Q: What does r2SCAN give for the Sr-Mg-Pd-In compound Sr2MgPd4In3 [P-4m2]?
A: The density is 6.92 g/cm³.

Task: estimate the r²SCAN+rVV10 result for potassium gadolinium iodide (K3GdI6) [C2].
Answer: calculated least direct gap 2.82 eV and calculated band gap with spin-orbit coupling 2.30 eV

Q: What does HISS give for Mg2GeSiO6 [P21/c]?
A: The mean electron mass is 0.51 m_e.

Task: estimate the r2SCAN result for InGaY2N4 [R3m] (+3.6% uniaxial strain along [11-20], other dimensions held).
Answer: energy relative to the unstrained cell 11.80 meV/atom and uniaxial stress, positive in tension 6.395 GPa